With DFT-PBEsol, we obtain for the neutral V_C defect in tetragonal Si5C [#119] (30-atom cell) a near-Fermi-level density of states (DOS, window half-width ≈ 0.4 eV) of 0.151 states/eV per atom.
With DFT-PBE, we obtain for trigonal TaNbC2 [#164] a near-Fermi-level density of states (DOS, window half-width ≈ 0.2 eV) of 0.469 states/eV per atom, a Fermi-surface average of vF of 4.134 10⁵ m/s, an unscreened plasma energy averaged over polarisation directions of 4.571 eV, a basal-plane Drude plasma energy ħω_p of 4.245 eV, an unscreened plasma frequency along c of 5.162 eV and a directionally averaged resistivity–mean free path product of 11.36 10⁻¹⁶ Ω m².
Calculations on tetragonal LiZr2Tl [#123] with DFT-r2SCAN yield a density ρ of 7.88 g/cc, an E_hull (compound itself excluded from the hull) of 137 meV per atom, a cohesive energy of 3.81 eV per atom and a Fermi-level density of states of 0.83 per eV per atom.
Calculations on tetragonal K5Te3 [#87] with r²SCAN+rVV10, averaged at 300 K yield a direction-averaged hole mass of 4.28 m_e.
Calculations on cubic YPt2Sn [#225] with optB88-vdW yield a V/N of 20.2 Å3/atom.
With PBEsol, with the gap widened to HSE06's, we obtain for tetragonal RbLiZnO2 [#119] an ε∞ (scissor-corrected to the HSE06 gap) of 3.1 and a static relative permittivity εr with the bandgap opened to match HSE06 of 15.6.
Calculations on V2F5 [C2] with r²SCAN+U+rVV10 yield a density ρ of 3.94 g/cc, an E_hull (compound itself excluded from the hull) of 21 meV per atom and a Fermi-level density of states of 0.23 per eV per atom.
Calculations on monoclinic Li2BaZnAs2 [#14] with DFT-r2SCAN yield a lowest direct bandgap of the r²SCAN bands used as model input of 1.09 eV.
With r²SCAN+rVV10, we obtain for WOCl4 [I4] a theoretical Eg of 2.12 eV.
Calculations on CsAgFe2Te4 [P2] with r²SCAN+rVV10 yield a density ρ of 4.95 g/cc, an E_hull (compound itself excluded from the hull) of 53 meV per atom and a cohesive energy of 3.33 eV per atom.
Calculations on hexagonal BaNi3As2 [#191] with DFT-r2SCAN yield a V/N of 17.1 Å3/atom.
Calculations on tetragonal SrZnSbF [#129] with DFT-r2SCAN yield a density ρ of 5.58 g/cc, an E_hull (compound itself excluded from the hull) of -9 meV per atom and a cohesive energy of 3.65 eV per atom.
Calculations on delafossite CuRhO2 (temperature: 300, doping: 21) with a relaxation time of 10 fs in r²SCAN yield a power factor S²σ at optimal electron doping at 300 K for a relaxation time of 10 fs of 20.6 μW/(cm K²) and a (S²σ)_max for hole doping (CRTA, τ = 10 fs, T = 300 K) of 26.2 μW/(cm K²).
Calculations on trigonal Al4As3Sb [#156] with DFT-HSE06 yield a theoretical minimum vertical band gap of 1.201 eV.
Calculations on A15 Mo3Ir with DFT-r2SCAN yield a magnetization M of 0.00 μB/atom.
Calculations on hexagonal K2SrAu3Sb3 [#193] with r²SCAN+rVV10 yield an ωp (maximum over directions) of 4.36 eV and a plasma frequency spread Δωp (max − min) of 3.67 eV.
Calculations on rhombohedral Sr2NH [#166] (-1.2% uniaxial strain along [11-20]) with DFT-PBEsol yield a compression modulus of 46 GPa.
With PET-OMat-S (machine-learned potential), we obtain for cubic InB3N4 [#215] a formation energy per atom of -0.22 eV per atom.
Calculations on Hf2ZrTiO8 [C222] (+1% biaxial strain in the (001) plane) with DFT-PBE (remark: doubtful) yield a harmonic mean of the directional hole effective masses of 2.302 m_e.
Calculations on orthorhombic GaTeCl [#58] with r²SCAN+rVV10 yield a density ρ of 4.49 g/cc, an E_hull (compound itself excluded from the hull) of -53 meV per atom and a cohesive energy of 3.16 eV per atom. In the lab, GaTeCl (phase not stated) shows a density of 4.17 g/cm³.
With r²SCAN+rVV10, we obtain for Li2CuAs [F-43m] a magnetization M of 0.00 μB/atom.
With PET-OMAD-S (machine-learned potential), we obtain for B3N2P [I-4m2] (remark: without LO-TO splitting) a highest-frequency Γ mode without LO–TO splitting of 1013 1/cm.
With DFT-r2SCAN, we obtain for hexagonal AgF [#194] a theoretical Eg of 0.00 eV. Measurements on AgF (Fm-3m) find a band gap of 2.8 eV.
Calculations on monoclinic TiV3MoAs4 [#8] with DFT-PBEsol yield a density ρ of 7.01 g/cc and a Fermi-level density of states of 0.47 per eV per atom.
With DFT-r2SCAN, we obtain for triclinic K5Ag3F12 [#2] a theoretical Eg of 0.00 eV.
Calculations on orthorhombic VWSi4 [#65] with DFT-r2SCAN yield a softest optical mode frequency at q = 0 (negative if unstable) of 186.0 1/cm.
Calculations on orthorhombic Na2VBr2Cl2 [#65] with r²SCAN+U+rVV10 yield a magnetization M of 0.00 μB/atom.
With DFT-r2SCAN, we obtain for hexagonal FeAs [#194] a largest site-resolved magnetic moment of 2.51 Bohr magnetons, a μ_0M_s of 0.00 T, an abs(P(EF)) of 0.0 % and a lowest energy among non-FM spin configurations, referenced to FM of -63 meV per magnetic atom. Experimentally, FeAs (MnP type, Pnma) has an ordered moment of 0.5 μB (for Fe, double-helical spin order).
Calculations on monoclinic NbO(PO4) [#5] with r²SCAN+rVV10 yield a theoretical direct band gap of 3.69 eV.
Calculations on WS2 incorporating 30% MoS2 and 10^20.7 niobium atoms per cm³, grown at 900 °C with anion share 0.7 under a hydrogen pressure of 10^−4 bar and subsequently heat-treated at 550 °C with VASP (PBEsol with hybrid band edges) (remark: hydrogen from H2 or its compound with the anion, whichever gives it the lower chemical potential) yield a log₁₀ of the hole density in cm⁻³ of 20.70, a log₁₀(solubility/cm⁻³) of 20.41 and a dopant chemical potential relative to saturation of 0.290 eV.
Calculations on CdZn2SSe2 [I-4m2] with PBE+D4 yield an average electron effective mass of 0.10 m_e.
Calculations on RbN3 [P4/mmm] (-1.5% biaxial strain in the (100) plane) with DFT-r2SCAN yield a lattice constant c of 5.489 Å, a density ρ of 2.771 g/cc, a mean nearest-neighbour distance of 1.653 Å, a shortest center-to-vertex distance in the N coordination polyhedron of 1.182 Å, a largest N–ligand distance in the first coordination shell of 1.182 Å and an out-of-plane strain ε⊥ for the (100) orientation of 1.045 %. Experimentally, unstrained RbN3 (tetragonal, I4/mcm) has a density of 2.79 g/cm³ (298 K).